Crystal, Space group, Functional, Result
Au3Ag3Sn2, "Pmm2, orthorhombic", SevenNet-0 (machine-learned potential), unit cell volume 161.3 Å³; number of atoms in the cell 8; volume per atom 20.16 Å³
CaLa2Al2, "Cmmm, orthorhombic", mBEEF, unit cell volume 329.0 Å³; number of formula units Z 2
CaBi2SiO6, "P-1, triclinic", r2SCAN meta-GGA, unit cell volume (Z = 2) 302.0 Å³; volume per atom 15.10 Å³
KLi3U4S12, Im-3, r2SCAN meta-GGA, unit cell volume 953.2 Å³; number of formula units Z 2
Pt4GeSi3, "Pm, monoclinic", DFT (PBEsol), unit cell volume (8 atoms) 122.2 Å³; volume per atom 15.27 Å³
HfZrCo2, Fm-3m, DFT (PBEsol), unit cell volume 243.7 Å³; number of formula units Z 4
Ni2In-type Mg2Sn, P63/mmc, revTPSS, unit cell volume (6 atoms) 136.0 Å³
Ti3Nb2Ge3, "P63/mcm, hexagonal", r2SCAN meta-GGA, unit cell volume (Z = 2) 268.0 Å³
rutile-type TaO2, -, r2SCAN meta-GGA, unit cell volume (6 atoms) 70.28 Å³
CuSnSb, F-43m, vdW-DF-cx, unit cell volume 281.1 Å³; number of atoms in the cell 12; volume per atom 23.42 Å³
Zr3Cu, "Pm-3m, cubic", PET-OMat-S (machine-learned potential), unit cell volume (4 atoms) 80.34 Å³
SrPbO2, "C2/c, monoclinic", r2SCAN0, unit cell volume 281.1 Å³; number of atoms in the cell 16
Hg2Cd2ZnTe5, "I-4m2, tetragonal", HSE06 hybrid DFT, unit cell volume 681.2 Å³; number of atoms in the cell 20
CsGdSe2, "R-3m, rhombohedral", r2SCAN meta-GGA, "unit cell volume (hexagonal axes, Z = 3) 399.9 Å³; volume per atom 33.33 Å³"
Au2HfO5, "P21/c, monoclinic", r2SCAN meta-GGA, unit cell volume 414.4 Å³; number of formula units Z 4
CePd3Ga8, R-3m, r2SCAN meta-GGA, unit cell volume (hexagonal axes) 1821 Å³; number of formula units Z 9